Compound, Symmetry, Theory, ΔE_mix vs. I222 RbHg2ScTe4 and I222 RbHg2AlTe4 [meV atom⁻¹]
Rb2Hg4ScAlTe8, P222, HSE06, 2.314